compound & symmetry & functional & v_L (polycrystal) [km s⁻¹] & S-wave velocity V_S of the polycrystalline aggregate [km s⁻¹] & Θ_D (elastic) [K] \\
\hline
triclinic Mo2GaLiO8 & #2 & r2SCAN, from the elastic constants & 4.94 & 2.74 & 376 \\
monoclinic TiPt2O6 & #12 & r2SCAN, from the elastic constants & 5.44 & 2.60 & 367 \\